DFT results

Within DFT (r2SCAN), the 155Gd Mössbauer spectrum of NaGdRhH6 (space group F-43m, cubic) is found to have a Gd isomer shift relative to the SmPd3 source of 0.60 mm/s and a Gd Mössbauer quadrupole coupling constant e²qQ of 0.06 mm/s.
Within DFT (r2SCAN), the 155Gd Mössbauer spectrum of GdRuIrSi2 (space group I-4m2, tetragonal) is found to have a Gd isomer shift relative to the SmPd3 source of 0.50 mm/s, a Gd Mössbauer quadrupole coupling constant e²qQ of -5.92 mm/s, a gadolinium electric field gradient (V_zz) of -13.5 ×10²¹ V/m² and a η_Q(Gd) of 0.00.